formula; space group; case; functional; result
Mg₅Ga₂Pb; No. 140; -; PBEsol, Reuss's bound at 300 K; Reuss lower bound on the bulk modulus at T = 300 K from GGA-PBEsol 37.6 GPa
WSSe; P-3m1; sheet, 4 layers; PBE+D3(BJ); energy of cleavage 0.57 J m-2